First-principles data

Q: What does r2SCAN meta-GGA give for Ni2PdBi4 [C2/m]?
A: The electric field gradient (EFG) Vzz at nickel nuclei is -1.23 ×10²¹ V/m², the Ni-site field-gradient asymmetry parameter is 0.44, the absolute value of eQV_zz/h at the nickel nucleus is 4.84 MHz, the position of the highest-frequency peak in the nickel NQR spectrum is 2.49 MHz, the electric field gradient (EFG) Vzz at palladium nuclei is -5.59 ×10²¹ V/m² and the Pd-site field-gradient asymmetry parameter is 0.09.

Task: estimate the r2SCAN meta-GGA result for Y6Ir2O [No. 14].
Answer: electric field gradient (EFG) Vzz at oxygen nuclei 1.18 ×10²¹ V/m², O-site field-gradient asymmetry parameter 0.93, absolute value of eQV_zz/h at the oxygen nucleus 0.728 MHz and position of the highest-frequency peak in the oxygen NQR spectrum 0.195 MHz

Task: estimate the r2SCAN meta-GGA result for Pt3Sn2Ge2 [No. 12].
Answer: electric field gradient (EFG) Vzz at tin nuclei -5.34 ×10²¹ V/m², Sn-site field-gradient asymmetry parameter 0.01, electric field gradient (EFG) Vzz at germanium nuclei -5.99 ×10²¹ V/m², Ge-site field-gradient asymmetry parameter 0.43, absolute value of eQV_zz/h at the germanium nucleus 28.4 MHz and position of the highest-frequency peak in the germanium NQR spectrum 4.66 MHz

Task: estimate the r2SCAN meta-GGA result for Sc3P2S [No. 164].
Answer: electric field gradient (EFG) Vzz at phosphorus nuclei 0.30 ×10²¹ V/m², P-site field-gradient asymmetry parameter 0.00, electric field gradient (EFG) Vzz at sulfur nuclei -0.55 ×10²¹ V/m², S-site field-gradient asymmetry parameter 0.00, absolute value of eQV_zz/h at the sulfur nucleus 0.922 MHz and position of the highest-frequency peak in the sulfur NQR spectrum 0.461 MHz

Task: estimate the r2SCAN+rVV10 result for mercuric oxide [No. 154].
Answer: electric field gradient (EFG) Vzz at oxygen nuclei -11.7 ×10²¹ V/m², O-site field-gradient asymmetry parameter 0.43, absolute value of eQV_zz/h at the oxygen nucleus 7.25 MHz and position of the highest-frequency peak in the oxygen NQR spectrum 2.10 MHz

Task: estimate the r2SCAN meta-GGA result for Pt6AuAl [P4/mmm].
Answer: electric field gradient (EFG) Vzz at aluminum nuclei -0.56 ×10²¹ V/m², Al-site field-gradient asymmetry parameter 0.00, absolute value of eQV_zz/h at the aluminum nucleus 1.99 MHz and position of the highest-frequency peak in the aluminum NQR spectrum 0.597 MHz

Q: What does r2SCAN+rVV10 give for RbAg3TeSe [No. 12]?
A: The electric field gradient (EFG) Vzz at selenium nuclei is 5.59 ×10²¹ V/m² and the Se-site field-gradient asymmetry parameter is 0.10.

Q: What does r2SCAN meta-GGA give for Mg2Ir3Sn2 [R-3m]?
A: The electric field gradient (EFG) Vzz at magnesium nuclei is -1.76 ×10²¹ V/m², the Mg-site field-gradient asymmetry parameter is 0.00, the absolute value of eQV_zz/h at the magnesium nucleus is 8.47 MHz, the position of the highest-frequency peak in the magnesium NQR spectrum is 2.54 MHz, the electric field gradient (EFG) Vzz at tin nuclei is 16.3 ×10²¹ V/m² and the Sn-site field-gradient asymmetry parameter is 0.00.

Q: What does r2SCAN meta-GGA give for Sr3Au3Al [No. 12]?
A: The electric field gradient (EFG) Vzz at aluminum nuclei is 1.60 ×10²¹ V/m², the Al-site field-gradient asymmetry parameter is 0.42, the absolute value of eQV_zz/h at the aluminum nucleus is 5.66 MHz and the position of the highest-frequency peak in the aluminum NQR spectrum is 1.64 MHz.

Q: What does r2SCAN+rVV10 give for PbSn2Br6 [No. 166]?
A: The electric field gradient (EFG) Vzz at lead nuclei is 4.24 ×10²¹ V/m², the Pb-site field-gradient asymmetry parameter is 0.00, the electric field gradient (EFG) Vzz at tin nuclei is 2.22 ×10²¹ V/m² and the Sn-site field-gradient asymmetry parameter is 0.00.

Q: What does r2SCAN meta-GGA give for V15Ru [No. 221]?
A: The electric field gradient (EFG) Vzz at ruthenium nuclei is 0.00 ×10²¹ V/m².

Task: estimate the r2SCAN meta-GGA result for MgCoGe2 [Cmcm].
Answer: electric field gradient (EFG) Vzz at magnesium nuclei -2.12 ×10²¹ V/m², Mg-site field-gradient asymmetry parameter 0.88, absolute value of eQV_zz/h at the magnesium nucleus 10.2 MHz, position of the highest-frequency peak in the magnesium NQR spectrum 2.76 MHz, electric field gradient (EFG) Vzz at cobalt nuclei 0.58 ×10²¹ V/m² and Co-site field-gradient asymmetry parameter 0.02

Task: estimate the r2SCAN+rVV10 result for Rb2BiPuSe4 [No. 10].
Answer: electric field gradient (EFG) Vzz at bismuth nuclei -5.66 ×10²¹ V/m², Bi-site field-gradient asymmetry parameter 0.89, absolute value of eQV_zz/h at the bismuth nucleus 57.8 MHz and position of the highest-frequency peak in the bismuth NQR spectrum 8.98 MHz

Q: What does r2SCAN meta-GGA give for LiBi(BO3)2 [No. 148]?
A: The electric field gradient (EFG) Vzz at lithium nuclei is -0.059 ×10²¹ V/m², the Li-site field-gradient asymmetry parameter is 0.00, the absolute value of eQV_zz/h at the lithium nucleus is 0.057 MHz, the position of the highest-frequency peak in the lithium NQR spectrum is 0.029 MHz, the electric field gradient (EFG) Vzz at bismuth nuclei is -2.16 ×10²¹ V/m² and the Bi-site field-gradient asymmetry parameter is 0.00.

Q: What does r2SCAN meta-GGA give for gadolinium aluminate [No. 167]?
A: The electric field gradient (EFG) Vzz at gadolinium nuclei is 13.9 ×10²¹ V/m², the Gd-site field-gradient asymmetry parameter is 0.00, the absolute value of eQV_zz/h at the gadolinium nucleus is 427 MHz, the position of the highest-frequency peak in the gadolinium NQR spectrum is 214 MHz, the electric field gradient (EFG) Vzz at aluminum nuclei is 0.28 ×10²¹ V/m² and the Al-site field-gradient asymmetry parameter is 0.00.

Task: estimate the r2SCAN meta-GGA result for Ni2SnP [Pnma].
Answer: electric field gradient (EFG) Vzz at tin nuclei 14.5 ×10²¹ V/m², Sn-site field-gradient asymmetry parameter 0.69, electric field gradient (EFG) Vzz at phosphorus nuclei 2.72 ×10²¹ V/m² and P-site field-gradient asymmetry parameter 0.41

Q: What does r2SCAN meta-GGA give for BaTi2F10 [C2/c]?
A: The electric field gradient (EFG) Vzz at barium nuclei is 4.31 ×10²¹ V/m², the Ba-site field-gradient asymmetry parameter is 0.31, the absolute value of eQV_zz/h at the barium nucleus is 24.6 MHz, the position of the highest-frequency peak in the barium NQR spectrum is 12.5 MHz, the electric field gradient (EFG) Vzz at titanium nuclei is -3.62 ×10²¹ V/m² and the Ti-site field-gradient asymmetry parameter is 0.86.

Q: What does r2SCAN+rVV10 give for RbAg3Te2 [No. 12]?
A: The electric field gradient (EFG) Vzz at rubidium nuclei is -1.33 ×10²¹ V/m², the Rb-site field-gradient asymmetry parameter is 0.14, the absolute value of eQV_zz/h at the rubidium nucleus is 4.31 MHz and the position of the highest-frequency peak in the rubidium NQR spectrum is 2.16 MHz.

Task: estimate the r2SCAN+U result for AcMnGeO5 [C2/c].
Answer: electric field gradient (EFG) Vzz at manganese nuclei -4.65 ×10²¹ V/m², Mn-site field-gradient asymmetry parameter 0.17, absolute value of eQV_zz/h at the manganese nucleus 37.1 MHz, position of the highest-frequency peak in the manganese NQR spectrum 11.1 MHz, electric field gradient (EFG) Vzz at actinium nuclei 28.4 ×10²¹ V/m² and Ac-site field-gradient asymmetry parameter 0.39

Q: What does r2SCAN+rVV10 give for Hg2TeBr3 [P21/c]?
A: The electric field gradient (EFG) Vzz at tellurium nuclei is 44.0 ×10²¹ V/m² and the Te-site field-gradient asymmetry parameter is 0.49.

Q: What does r2SCAN+rVV10 give for Rb3K2BaBr6 [C2/m]?
A: The electric field gradient (EFG) Vzz at potassium nuclei is -0.26 ×10²¹ V/m², the K-site field-gradient asymmetry parameter is 0.22, the absolute value of eQV_zz/h at the potassium nucleus is 0.374 MHz, the position of the highest-frequency peak in the potassium NQR spectrum is 0.188 MHz, the electric field gradient (EFG) Vzz at barium nuclei is -1.24 ×10²¹ V/m² and the Ba-site field-gradient asymmetry parameter is 0.38.

Task: estimate the r2SCAN meta-GGA result for Ag2AlSnS4 [I-4].
Answer: electric field gradient (EFG) Vzz at sulfur nuclei 5.73 ×10²¹ V/m², S-site field-gradient asymmetry parameter 0.86, absolute value of eQV_zz/h at the sulfur nucleus 9.62 MHz and position of the highest-frequency peak in the sulfur NQR spectrum 5.37 MHz

Q: What does r2SCAN meta-GGA give for Ca2Zn5Si3 [No. 115]?
A: The electric field gradient (EFG) Vzz at calcium nuclei is 0.82 ×10²¹ V/m², the Ca-site field-gradient asymmetry parameter is 0.02, the absolute value of eQV_zz/h at the calcium nucleus is 0.811 MHz and the position of the highest-frequency peak in the calcium NQR spectrum is 0.174 MHz.

Q: What does r2SCAN meta-GGA give for Y3Cu4Al2 [No. 12]?
A: The electric field gradient (EFG) Vzz at aluminum nuclei is 2.31 ×10²¹ V/m², the Al-site field-gradient asymmetry parameter is 0.84, the absolute value of eQV_zz/h at the aluminum nucleus is 8.20 MHz and the position of the highest-frequency peak in the aluminum NQR spectrum is 2.22 MHz.